Simulation summary

YMn2GaZr2N6 (Cm); r²SCAN; net moment per formula unit: 0.00 μB
cubic LaSm3N4 (Pm-3m, No. 221); r²SCAN (remark: another spin order may be lower); total spin moment: 15.00 μB per formula unit
monoclinic Rb4RuO4 (C2/m, No. 12); SCAN+rVV10 (remark: other calculations of this phase find no net moment); net magnetic moment: 2.00 μB per formula unit
cubic K3ScF6 (Ia-3, No. 206); r²SCAN; magnetic moment: 0.00 μB/formula unit
tetragonal LiBeAs (P4/nmm, No. 129); HSE06; magnetic moment: 0.00 μB per formula unit
LiSbSe2 (P-3m1); r2SCAN+D4; magnetic moment: 0.00 μB/formula unit
CsRbCl2 (R-3m); r²SCAN; net magnetic moment: 0.00 μB/formula unit
K2Li2CuGaSe4 (Ibam); HSE06; magnetic moment: 0.00 μB per formula unit
KRuO3 (P21/m); LDA; net moment: 0.14 μB/formula unit
tetragonal Mn2FeGa7N10 (P-4m2, No. 115); PBEsol; magnetic moment: 0.00 μB/formula unit
tetragonal Hf2Si2TeS (P4mm, No. 99); r2SCAN+rVV10; net moment per formula unit: 0.00 μB
Ta2Fe3Al (P4/mmm); PBEsol (remark: another spin order may be lower); magnetic moment per formula unit: 0.97 μB